DFT results

We ran PET-OMat on orthorhombic perovskite gadolinium orthogallate (temperature: 1600) and found that its max(α_a, α_b, α_c) − min(α_a, α_b, α_c) for 300–1600 K (MD, universal ML potential) is 7.1 ×10⁻⁶ K⁻¹.